crystal; symmetry; theory; reflectance trough wavelength [nm]; reflectivity at the dip wavelength [%]
LaNiCuGa2; P4/nmm, #129; r2SCAN meta-GGA; 490; 46